Within SevenNet-0+D3(BJ) (machine-learned potential), Sc$_6$GaN$_7$ in Immm, orthorhombic is found to have a cell volume (28 atoms) of 305.8 Å³ and a volume per atom of 10.92 Å³. Cs$_2$NaLiSe$_2$ in P$\bar{4}$m2, tetragonal was studied in PBEsol, where its cell volume equals 182.9 Å³ and its number of formula units Z equals 1.